| Formula | Space group | Theory | Band gap of the r2SCAN run from which G0W0 starts [eV] |
|---|---|---|---|
| AgIn3P2Te2 | P-4m2, tetragonal | derived from DFT (r²SCAN) | 0.35 |